{"compound": "ordered Hf₀.₅Zr₀.₅O₂", "space_group": "#7", "system": "Si_Hf, an ordered alloy", "method": "r²SCAN", "transition level ε(+1/0) measured from the VBM [eV]": 0.33, "transition level ε(0/-1) measured from the VBM [eV]": 4.07}
{"compound": "Y₅P₄O", "space_group": "#79", "method": "r²SCAN", "imaginary dielectric function ε_2 (interband only) at 0.5 eV": 11, "imaginary dielectric function ε_2 (interband only) at 0.75 eV": 7.7, "imaginary dielectric function ε_2 (interband only) at 1 eV": 3.6, "imaginary dielectric function ε_2 (interband only) at 1.25 eV": 1.5, "imaginary dielectric function ε_2 (interband only) at 1.5 eV": 1.2, "imaginary dielectric function ε_2 (interband only) at 2 eV": 6.1}
{"compound": "IrZn15", "space_group": "P-6m2", "method": "r²SCAN", "average imaginary part of the interband relative permittivity (800–2500 nm)": 55}
{"compound": "amorphous Sb23Te39Se38", "method": "r²SCAN+rVV10", "remark": "a learned potential made the glass", "specific mass [g cm⁻³]": 5.42}
{"compound": "V₄MgO₁₀", "space_group": "#2", "method": "r²SCAN+U", "bulk modulus [GPa]": 74}
{"compound": "BaW₂O₁₂P₂", "space_group": "#14", "system": "temperature: 300, mass of: W, mass: 96.0", "method": "Boltzmann equation in r²SCAN, with W's mass set to 96", "relative coherence contribution to the lattice thermal conductivity at 300 K (BTE, r2SCAN, one element's mass changed) [%]": 10.93, "four-phonon scattering fraction for heat-carrying modes at 300 K from the Boltzmann transport equation with r2SCAN and an altered atomic mass for one element [%]": 11.7, "phonon MFP at 50% κ_L accumulation at 300 K from the r2SCAN BTE with the atomic mass of one element modified [nm]": 17.6, "lattice thermal conductivity along the a axis at 300 K from the Boltzmann transport equation in r2SCAN with the atomic mass of one element changed [W/m-K]": 3.83, "r2SCAN lattice thermal conductivity κ_lat in the b direction at 300 K from the Boltzmann transport equation with one element's mass altered [W/m-K]": 2.09, "r²SCAN Boltzmann transport lattice thermal conductivity κ_lat along c at 300 K with an artificial mass for one element [W/m-K]": 2.14}
{"compound": "LaAsS₃", "space_group": "#33", "system": "(010) face, outermost layer S, subsurface 2 S, from the bulk band edges", "method": "HSE", "surface electron affinity [eV]": 4.24}
{"compound": "Tl2HgSnCl4", "space_group": "C2/m", "method": "r²SCAN+rVV10", "CBM effective mass [m₀]": 0.39}
{"compound": "In2SeI4", "space_group": "I4/mmm", "method": "optB88-vdW", "CBM effective mass [m₀]": 0.42}
{"compound": "C₂H₆Zn", "space_group": "#14", "method": "HSE06+D3(BJ)", "remark": "doubtful: it includes the strain energy of another functional's geometry", "enthalpy of formation [eV atom⁻¹]": -0.05}
{"compound": "PCl₃", "space_group": "#173", "system": "at 1 GPa", "method": "r²SCAN+D3(BJ)", "remark": "without LO-TO splitting", "ω_max(Γ) [1/cm]": 500}
{"compound": "hexagonal tungsten mononitride (10-12)/tetragonal silver indium sulfide (110)", "method": "r²SCAN+rVV10", "remark": "this method failed a lab check: work of separation", "ideal work of separation [J/m^2]": 2.15}
{"compound": "Al₂ZnTi₃", "space_group": "#123", "method": "r²SCAN", "C_abs/V of a small sphere in water (400–700 nm) [μm²/μm³]": 16, "C_abs/V of a small sphere in water (700–1350 nm) [μm²/μm³]": 6.0}
{"compound": "glassy HfO₂-SiO₂-Al₂O₃ (molar ratio 56.8:37.9:5.3)", "method": "r²SCAN+rVV10", "remark": "a learned potential made the glass", "vibrational specific heat (harmonic, T = 500 K) [kJ/(kg K)]": 0.443, "vibrational specific heat (harmonic, T = 600 K) [kJ/(kg K)]": 0.464}
{"compound": "Ni₉ScMg₂", "space_group": "#166", "system": "+1% biaxial strain in the (0001) plane", "method": "GAM", "mean density of states in a window of roughly ±0.4 eV centred on E_F [states/eV per atom]": 1.047, "spin polarization ratio near the Fermi energy [%]": -42.85, "highest spin magnetic moment among all atomic sites [μ_B]": 0.388}
{"compound": "Ga₂Mg₂BaN₄", "space_group": "#8", "method": "r²SCAN", "√⟨u_a²⟩ of Ga at 298 K [Å]": 0.065, "b-axis RMS displacement of Ga at 298 K [Å]": 0.063, "rms vibrational amplitude of gallium in the c direction at 298 K [Å]": 0.062, "√⟨u_a²⟩ of N at 298 K [Å]": 0.073, "b-axis RMS displacement of N at 298 K [Å]": 0.068, "rms vibrational amplitude of nitrogen in the c direction at 298 K [Å]": 0.074}